DFT results

Formula & Symmetry & Functional & Result \\
\hline
Cs$_2$AgAuH$_6$ & I4/mmm, No. 139 & r²SCAN & average QTAIM charge of Cs 0.82 e; average QTAIM charge of Ag 0.05 e; average QTAIM charge of Au 0.05 e; average QTAIM charge of H -0.29 e \\
KIrH$_2$Cl$_8$ & P$\bar{1}$, No. 2 & r2SCAN+rVV10 & average QTAIM charge of K 0.89 e; average QTAIM charge of Ir 1.38 e; average QTAIM charge of H 0.37 e; average QTAIM charge of Cl -0.38 e \\